IrRhAl2 (space group Cmme) by PBEsol → min. optical phonon freq. at Γ (imag. as negative) 37.10 cm⁻¹